First-principles data

With MACE-MPA-0 (machine-learned potential), we obtain for Sr2RuNbO6 (space group I4/m) a cell volume of 261.4 Å³ and a number of formula units Z of 2.
Calculations on the Ti-Ta compound TiTa2 (space group I4/mmm, No. 139) with PBEsol yield a cell volume (Z = 2) of 103.3 Å³.
With MS-B86bl, we obtain for Pd3Te2 (palladium telluride) (space group R32, No. 155) a cell volume (hexagonal axes, Z = 3) of 315.8 Å³.
With r2SCAN, we obtain for Cs2CaS2 (cesium calcium sulfide) (space group Ibam, No. 72) a cell volume (20 atoms) of 762.0 Å³.
With PBE, we obtain for Fe2GaB2 (space group P63/mmc) a cell volume of 98.30 Å³ and a number of formula units Z of 2.
Calculations on TaNbC (tantalum niobium carbide) (space group P3m1, No. 156) with r2SCAN yield a cell volume (Z = 1) of 41.88 Å³ and a volume per atom of 13.96 Å³.
With r2SCAN, we obtain for In2Ga2AlSb5 (space group R3m) a cell volume (hexagonal axes, 30 atoms) of 945.3 Å³.
Calculations on F2OSeY2 (space group P4mm, No. 99) with PBEsol yield a cell volume of 93.42 Å³ and a number of atoms in the cell of 6.
Calculations on K2VBr6 (potassium vanadium bromide) (space group Fm-3m, No. 225) with r2SCAN+D3(BJ)-ATM yield a cell volume (Z = 4) of 1066 Å³ and a volume per atom of 29.60 Å³.
Calculations on MgBiO3 (magnesium bismuth oxide) (space group R-3, No. 148) with PBEsol yield a cell volume (hexagonal axes, Z = 6) of 406.1 Å³ and a volume per atom of 13.54 Å³.
With OFR2, we obtain for the Mo-Pd compound MoPd3 (space group R-3m, No. 166) a cell volume (hexagonal axes, Z = 3) of 176.9 Å³.
With SevenNet-0+D3(BJ) (machine-learned potential), we obtain for MoSe2 (molybdenum selenide) (space group P2_1/m, No. 11) (remark: doubtful) a cell volume of 241.1 Å³ and a number of formula units Z of 4.
Calculations on La6ZnSnC2 (lanthanum zinc tin carbide) (space group P4/mmm, No. 123) with SevenNet-l3i5 (machine-learned potential) yield a cell volume (10 atoms) of 285.4 Å³.
With r2SCAN, we obtain for KIrF6 (potassium iridium fluoride) (space group P4_2/m, No. 84) a cell volume (16 atoms) of 257.6 Å³.
Calculations on GeS4Se6Sn4 (space group P3m1, No. 156) with optB88-vdW yield a cell volume (15 atoms) of 376.7 Å³.
With WC, we obtain for Sr2PbS3 (strontium lead sulfide) (space group P-3m1, No. 164) a cell volume (Z = 1) of 158.4 Å³.
With PBE, we obtain for YCdGe (yttrium cadmium germanide) (space group P6_3/mmc, No. 194) a cell volume (Z = 2) of 135.4 Å³ and a volume per atom of 22.56 Å³.
Calculations on CaBeGe (space group P4/nmm) with r2SCAN yield a cell volume (6 atoms) of 111.7 Å³.
With vdW-DF3-opt2, we obtain for CsAgCl3 (cesium silver chloride) (space group I4/mmm, No. 139) a cell volume (20 atoms) of 539.6 Å³.
Calculations on Cu2ScAlO4 (copper scandium aluminum oxide) (space group P-3m1, No. 164) with PBE yield a cell volume (8 atoms) of 93.17 Å³.
With r2SCAN+rVV10, we obtain for N4Nb3O2Rb (space group Cmcm, No. 63) a cell volume (Z = 4) of 616.8 Å³.
With PBEsol, we obtain for Al3AsGaSb3 (space group Cm, No. 8) a cell volume of 440.1 Å³, a number of atoms in the cell of 16 and a volume per atom of 27.51 Å³.
With PBEsol, we obtain for Mg4InGaNb2N8 (space group Pm) a cell volume of 209.8 Å³, a number of formula units Z of 1 and a volume per atom of 13.11 Å³.
Calculations on orthorhombic GeN2Zn (space group Pna2_1, No. 33) with PBE yield a cell volume of 187.9 Å³ and a number of atoms in the cell of 16.
With r2SCAN, we obtain for Pd4B (space group C2/c) a cell volume of 272.4 Å³, a number of atoms in the cell of 20 and a volume per atom of 13.62 Å³.
With PET-MAD-S 1.6 (machine-learned potential), we obtain for Heusler Pd2SnTi (space group Fm-3m, No. 225) a cell volume (16 atoms) of 264.8 Å³ and a volume per atom of 16.55 Å³.
Calculations on NaTa4O6 (sodium tantalum oxide) (space group P4/mmm, No. 123) with r2SCAN+rVV10 yield a cell volume (11 atoms) of 137.4 Å³ and a volume per atom of 12.49 Å³.
Calculations on BiLiNbO6Sc (space group Pm, No. 6) with PBEsol yield a cell volume of 133.0 Å³ and a number of atoms in the cell of 10.
Calculations on Tl2Te5 (space group I4/m) with AM05 yield a cell volume (14 atoms) of 491.3 Å³.
Calculations on Sc7SnGeTe2 (space group Cm) with PET-OMat-S (machine-learned potential) yield a cell volume (Z = 2) of 516.4 Å³ and a volume per atom of 23.47 Å³.
Calculations on CaMg5As4 (calcium magnesium arsenide) (space group P-3m1, No. 164) with r2SCAN+rVV10 yield a cell volume (Z = 1) of 220.2 Å³.
With r2SCAN, we obtain for CsKPtAs2 (cesium potassium platinum arsenide) (space group Cmcm, No. 63) a cell volume (20 atoms) of 611.2 Å³.